We ran r²SCAN50 on Mg3Cd2BeS3Te3 in Cm and found that its median of the energy distribution of optical transitions is 8.842 eV.
When zinc metagermanate in Pnma is calculated with PBEsol, the median of the energy distribution of optical transitions is 8.951 eV.